DFT results

- CrAu8 (I4/mmm): PET-OMat-S (machine-learned potential) unit cell volume 317.5 Å³, number of atoms in the cell 18
- Ag1 Co2 Rh1 (P3m1, trigonal): AM05 unit cell volume (Z = 1) 51.75 Å³, volume per atom 12.94 Å³
- Cu2 Ru1 Zn5 (I4/mmm, tetragonal): r2SCAN meta-GGA unit cell volume 209.6 Å³, number of formula units Z 2, volume per atom 13.10 Å³
- Cd1 In2 P3 Rb1 (P3m1, trigonal): r2SCAN meta-GGA unit cell volume (Z = 1) 189.8 Å³